Simulation summary

r2SCAN+rVV10 gives Br3 H2 I1 Y2 (P3m1) a volume of the conventional unit cell (8 atoms) of 185.4 Å³.
vdW-DF3-opt2 gives Al1 As1 Bi3 Ga3 (Pmm2) a volume of the unit cell (8 atoms) of 239.2 Å³.
r2SCAN predicts that CaY3In2 (Pmma) has a conventional cell volume (12 atoms) of 345.0 Å³.
SCAN predicts that TlKS (Pnma) has a unit cell volume of 359.7 Å³, a number of formula units Z of 4 and a volume per atom of 29.98 Å³.
EAM (force field) gives Cu1 Pt1 (Pmma) a unit cell volume of 50.85 Å³ and a number of atoms in the cell of 4.
PBEsol gives Au6 In1 Sc2 (C2/m) a unit cell volume of 325.5 Å³ and a number of atoms in the cell of 18.
PBE+D3 gives zincblende aluminium nitride a cell volume V (Z = 4) of 84.58 Å³ and a volume per atom of 10.57 Å³.
r2SCAN gives F4 Hg1 K1 (I4/mcm) a unit cell volume of 402.5 Å³ and a number of atoms in the cell of 24.
rVV10 predicts that S1 Se4 Ta1 Te1 Zr2 (Cm) has a unit cell volume of 458.9 Å³ and a number of formula units Z of 2.
r2SCAN predicts that Ba1 H2 I2 S1 (Pnma) has a volume of the conventional unit cell (Z = 4) of 702.0 Å³ and a volume per atom of 29.25 Å³.
rigid-ion Morse (force field) predicts that ordered Sn₀.₂₅Si₀.₇₅O₂ (C2/m) has a volume of the conventional unit cell (24 atoms) of 220.1 Å³.
PBEsol gives Ge4 Ir1 Pt1 (P4/mmm) a cell volume (Z = 1) of 104.8 Å³.
SOGGA predicts that Pb2CdSnSe4 (P2/m) has a unit cell volume (Z = 1) of 207.1 Å³ and a volume per atom of 25.89 Å³.
rev-vdW-DF2 gives Cl1 F2 Rb1 Sn1 (Cm) a volume of the unit cell (10 atoms) of 251.2 Å³.
WC gives Bi1 Nb1 O6 Pb2 (P4/mmm) a cell volume of 152.0 Å³, a number of atoms in the cell of 10 and a volume per atom of 15.20 Å³.
r2SCAN predicts that Bi1 Ca1 Lu3 O13 Si3 (P3̄) has a volume of the conventional unit cell (42 atoms) of 507.4 Å³.